Calculated properties

| Crystal | Symmetry | Method | Result |
|---|---|---|---|
| Sn2SeTe | #25 | PET-OMat-S (machine-learned potential) | conventional cell volume 124.1 Å³; number of atoms in the cell 4; volume per atom 31.03 Å³ |
| VOs2 | #62 | r²SCAN | unit cell volume (12 atoms) 166.8 Å³ |
| TaNb2P3 | #9 | PET-OMAD-S (machine-learned potential) | unit cell volume 372.7 Å³; number of formula units Z 4 |
| CaScPd6Ge | #11 | r²SCAN | cell volume V 310.1 Å³; number of atoms in the cell 18 |
| CrRhGe | #189 | r²SCAN | cell volume 133.6 Å³; number of formula units Z 3 |
| BaSrSi8O18 | #149 | SevenNet-0 (machine-learned potential) | cell volume (28 atoms) 349.7 Å³; volume per atom 12.49 Å³ |
| MgLa2N2 | #69 | GGA-PBEsol | unit cell volume (Z = 4) 377.8 Å³ |
| InAlAs2 | #156 | MACE-MPA-0+D3(BJ) (machine-learned potential) | cell volume 102.1 Å³; number of atoms in the cell 4 |
| HfGeO4 | #141 | HSE | volume of the unit cell 275.2 Å³; number of formula units Z 4 |
| Gd2Pd5Pt | #123 | r²SCAN | unit cell volume (8 atoms) 139.4 Å³; volume per atom 17.43 Å³ |
| Cs2CuCl4 | Pnma | r²SCAN | cell volume (28 atoms) 924.6 Å³ |
| Fe7C3 | #62 | rev-vdW-DF2 | conventional cell volume 356.4 Å³; number of atoms in the cell 40; volume per atom 8.910 Å³ |